First-principles data

δ-AuSn
functional: DFT-HSE06
cell volume: 92.60 Å³
number of atoms in the cell: 4

cubic SrHfO3
functional: DFT-PBEsol
cell volume: 69.66 Å³
number of formula units Z: 1

FeB-type HfSi (space group No. 62)
functional: MS-PBEl
cell volume: 135.2 Å³
number of formula units Z: 4
volume per atom: 16.90 Å³

rock-salt TaC (space group Fm-3m)
functional: revPBE
cell volume: 90.27 Å³
number of formula units Z: 4
volume per atom: 11.28 Å³

tetragonal Li2CdGeTe4 (space group No. 121)
functional: DFT-HSE06
cell volume (Z = 2): 497.4 Å³

SrCo12B6 (space group R-3m)
functional: DFT-r2SCAN
cell volume (hexagonal axes, Z = 3): 571.1 Å³

trigonal Tl2SnS2 (space group No. 164)
functional: r²SCAN+rVV10
cell volume: 137.6 Å³
number of atoms in the cell: 5

hexagonal BaPbH4 (space group No. 187)
functional: DFT (LDA)
cell volume (6 atoms): 81.38 Å³

tetragonal Sr2YTaO6 (space group No. 87)
functional: DFT-r2SCAN
cell volume: 283.5 Å³
number of atoms in the cell: 20
volume per atom: 14.18 Å³

orthorhombic Sr3H3I2Br (space group No. 67)
functional: r²SCAN+rVV10
cell volume: 884.2 Å³
number of atoms in the cell: 36

orthorhombic In3AlP3Sb (space group No. 38)
functional: PET-MAD-S 1.6 (machine-learned potential)
cell volume: 423.9 Å³
number of atoms in the cell: 16
volume per atom: 26.49 Å³

tetragonal LiPd2H2 (space group No. 139)
functional: DFT-r2SCAN
cell volume (10 atoms): 96.90 Å³

hexagonal Ni2TiS3 (space group No. 194)
functional: r²SCAN+rVV10
cell volume (12 atoms): 170.3 Å³

M'-YTaO4 (space group No. 13)
functional: vdW-DF3-opt2
cell volume: 147.0 Å³
number of formula units Z: 2
volume per atom: 12.25 Å³

cubic BaSrHfNbO6 (space group No. 216)
functional: PET-OMAD-S (machine-learned potential)
cell volume (Z = 4): 546.7 Å³

trigonal BaPr3Cu4 (space group No. 156)
functional: r²SCAN+rVV10
cell volume: 219.2 Å³
number of formula units Z: 1
volume per atom: 27.40 Å³

trigonal Nb2SeS2 (space group No. 164)
functional: r²SCAN+rVV10
cell volume (Z = 1): 98.20 Å³

monoclinic TlMoF6 (space group No. 12)
functional: r²SCAN+U
cell volume (Z = 2): 265.8 Å³
volume per atom: 16.61 Å³

KYTi2O6 (space group I-42m)
functional: DFT-PBEsol
cell volume: 225.9 Å³
number of atoms in the cell: 20

hexagonal BSb (space group No. 187)
functional: DFT (LDA)
cell volume (4 atoms): 86.27 Å³

hcp Ru
functional: PBEsol, at 300 K with vibrations, on the crystal relaxed again in that
cell volume (2 atoms): 26.80 Å³

Hf3Au (space group Pm-3n)
functional: DFT-PBEsol
cell volume (Z = 2): 157.0 Å³

C14H10Br2 (space group P21/c)
functional: HSE06+D3
cell volume: 599.9 Å³
number of formula units Z: 2
volume per atom: 11.54 Å³

trigonal Ca6As3Br2Cl (space group No. 157)
functional: DFT-PBEsol
cell volume (Z = 1): 363.0 Å³

monoclinic Ca2AgMnCl8 (space group No. 10)
functional: r²SCAN+U+rVV10
cell volume: 298.2 Å³
number of atoms in the cell: 12

rhombohedral Fe3VO6 (space group No. 148)
functional: r²SCAN+U
cell volume (hexagonal axes, Z = 6): 608.4 Å³

monoclinic Ba2Ni2Si3Ge (space group No. 6)
functional: DFT-r2SCAN
cell volume: 165.6 Å³
number of formula units Z: 1

tetragonal Ba2BiSbO6 (space group No. 123)
functional: PET-OMAD-S (machine-learned potential)
cell volume (Z = 1): 158.5 Å³
volume per atom: 15.85 Å³

TiMoRuCo (space group Pmmm)
functional: MACE-MPA-0 (machine-learned potential)
cell volume (Z = 1): 56.03 Å³
volume per atom: 14.01 Å³

cubic Hf5SiN8 (space group No. 216)
functional: PET-OMat-S (machine-learned potential)
cell volume (Z = 4): 700.3 Å³
volume per atom: 12.50 Å³

C3Si7 (space group I-4m2)
functional: DFT-PBEsol
cell volume (Z = 2): 290.0 Å³

orthorhombic Cu2SiS2Te (space group No. 44)
functional: DFT-HSE06
cell volume (12 atoms): 246.4 Å³